| crystal | symmetry | method | ε′(633 nm) | imaginary permittivity ε″ at 633 nm |
|---|---|---|---|---|
| Ga3IrBa2 | #194 | r2SCAN meta-GGA | 0.29 | 15 |
| Au2RhMg8 | #12 | r2SCAN meta-GGA | -9.0 | 15 |
| Pt6Sr2SiB | #166 | r2SCAN meta-GGA | -2.5 | 18 |
| ZnCu8La3 | #156 | r2SCAN meta-GGA | -8.8 | 21 |
| Al9Ga2Ag | #123 | r2SCAN meta-GGA | -51 | 17 |
| Au5As | #123 | r2SCAN meta-GGA | -16 | 12 |
| AlPt5Mg4 | #123 | r2SCAN meta-GGA | -8.6 | 16 |
| MnNbB | #189 | r2SCAN meta-GGA | 10 | 43 |
| In2Au3Ag7 | #65 | r2SCAN meta-GGA | -20 | 7.9 |
| Cu3As | #59 | r2SCAN meta-GGA | -0.73 | 31 |
| Cu2SrBa2 | #127 | r2SCAN meta-GGA | -6.0 | 9.1 |
| Sn3InPd | #12 | r2SCAN meta-GGA | -20 | 32 |
| In4Mg3Ca | #123 | r2SCAN meta-GGA | -19 | 12 |
| NbHf3C2As2 | #156 | r2SCAN meta-GGA | 2.4 | 18 |
| MgAlC | R-3m | r²SCAN+rVV10 | 2.8 | 5.8 |
| Ti7WN8 | Fm-3m | r2SCAN meta-GGA | -14 | 3.7 |